Calculated properties

compound & symmetry & theory & result \\
\hline
Sr$_{2}$HfTiO$_{6}$ & P4/mmm & r²SCAN & unit-cell volume (10 atoms) 129.6 Å³ \\
La3Al5O12 & Ia-3d & HSE06+D3 & cell volume (Z = 8) 1853 Å³ \\
indium(I) tetrafluoroborate & I$\bar{4}$2m & r²SCAN & conventional cell volume (Z = 2) 209.4 Å³ \\
AgAu$_{5}$S$_{2}$F$_{4}$ & C2/m & r²SCAN & volume of the unit cell 408.8 Å³; number of atoms in the cell 24 \\
Na5F4Br & I4/m & PBEsol & conventional cell volume 309.5 Å³; number of formula units Z 2 \\
AlBN2 & R3m & PET-OMat-S (machine-learned potential) & cell volume (hexagonal axes, Z = 6) 198.9 Å³ \\
La$_{3}$Au$_{2}$Ge$_{2}$ & C2/m & r²SCAN & unit cell volume 370.0 Å³; number of formula units Z 2 \\
MoPt & P4/nmm & LDA & cell volume 59.19 Å³; number of atoms in the cell 4; volume per atom 14.80 Å³ \\
LuScS2BrCl & Pmm2 & SCAN+rVV10 & cell volume (Z = 1) 151.6 Å³ \\
SnCdGe$_{2}$As$_{4}$ & P1 & PBEsol & volume of the conventional unit cell 597.2 Å³; number of formula units Z 3; volume per atom 24.88 Å³ \\
Ti$_{4}$IrAl & C2/m & r²SCAN & volume of the unit cell 190.6 Å³; number of formula units Z 2 \\
LuFe$_{2}$GeC & Cmcm & PBE & conventional cell volume (20 atoms) 268.4 Å³ \\
BaAg$_{3}$Ga & I4mm & PBEsol & volume of the conventional unit cell 231.6 Å³; number of formula units Z 2 \\
SrFeSiO$_{4}$ & I$\bar{4}$ & r2SCAN+rVV10 & cell volume V 190.4 Å³; number of formula units Z 2 \\
Pb$_{3}$SO$_{4}$I$_{2}$ & Amm2 & HSE06 & volume of the conventional unit cell (Z = 2) 437.9 Å³ \\
Eu$_{2}$NiCuAl$_{4}$ & Pm & PBEsol & cell volume V (8 atoms) 151.4 Å³; volume per atom 18.92 Å³ \\
MgLaZn$_{2}$In & F222 & rMS-RPBEl & cell volume V (20 atoms) 454.4 Å³ \\
PbIn$_{4}$S$_{7}$ & Pmn2$_{1}$ & r2SCAN+rVV10 & volume of the unit cell (24 atoms) 650.4 Å³ \\
Sb$_{2}$SSe$_{2}$ & C2/m & r2SCAN+D4 & conventional cell volume 262.9 Å³; number of formula units Z 2 \\
Na6GaH8 & Fm-3m & PBEsol & volume of the conventional unit cell 823.8 Å³; number of formula units Z 4 \\
Ba$_{3}$WN$_{4}$ & Pbca & HSEsol & volume of the unit cell 1341 Å³; number of atoms in the cell 64 \\
tantalum monoarsenide & F$\bar{4}$3m & SevenNet-l3i5 (machine-learned potential) & volume of the conventional unit cell 196.6 Å³; number of atoms in the cell 8; volume per atom 24.57 Å³ \\
Ba$_{2}$Al$_{3}$GaO$_{8}$ & P1 & HSE06 & unit cell volume 211.6 Å³; number of formula units Z 1 \\
Mo$_{3}$Pt & Pm$\bar{3}$m & SCAN & unit cell volume 60.46 Å³; number of atoms in the cell 4; volume per atom 15.11 Å³ \\
BaSrZr$_{2}$O$_{6}$ & R3m & MACE-MPA-0 (machine-learned potential) & cell volume V (hexagonal axes) 454.1 Å³; number of formula units Z 3 \\
BaSrAs$_{2}$ & P$\bar{6}$m2 & PBEsol & unit cell volume 130.4 Å³; number of formula units Z 1 \\
La2O2S & Pnnm & r²SCAN & unit cell volume 198.9 Å³; number of atoms in the cell 10 \\
RuNiSi & Pnma & r²SCAN & volume of the conventional unit cell 142.0 Å³; number of formula units Z 4; volume per atom 11.84 Å³ \\
NbV$_{4}$Mo$_{3}$ & Pmmm & r²SCAN & cell volume (Z = 1) 116.9 Å³ \\
CsKMgPb & Ama2 & PBEsol & unit-cell volume 690.9 Å³; number of atoms in the cell 16 \\
Sc$_{7}$Ni$_{2}$Te$_{2}$ & Imm2 & r²SCAN & volume of the conventional unit cell 474.1 Å³; number of formula units Z 2; volume per atom 21.55 Å³ \\
GdPdGe & P-62m & MACE-MPA-0 (machine-learned potential) & unit cell volume (9 atoms) 183.8 Å³ \\